Crystal	Symmetry	Theory	Result
BaB2C6	Cm, no. 8	r2SCAN meta-GGA	unit-cell volume 241.9 Å³; number of formula units Z 2
CaAgZn	C2/m, no. 12	PET-OMAD-S (machine-learned potential)	unit-cell volume (12 atoms) 253.4 Å³
K2BaPtSe5	P21/m, no. 11	r2SCAN+rVV10	unit-cell volume (18 atoms) 509.8 Å³; volume per atom 28.32 Å³
Cs2CaV4O12	P4/mmm, no. 123	PBE+U	unit-cell volume (Z = 1) 348.3 Å³
vacancy-ordered double perovskite caesium hexachloroplumbate(IV)	Fm-3m, no. 225	DFT (PBEsol)	unit-cell volume 1125 Å³; number of atoms in the cell 36; volume per atom 31.24 Å³
wurtzite AlSb	P63mc	DFT (PBE)	unit-cell volume (4 atoms) 120.1 Å³
Co3O5	C2/c, no. 15	r2SCAN+U	unit-cell volume (32 atoms) 271.0 Å³
Mg4S3Te	P-4m2	DFT (PBEsol)	unit-cell volume 199.1 Å³; number of formula units Z 1; volume per atom 24.89 Å³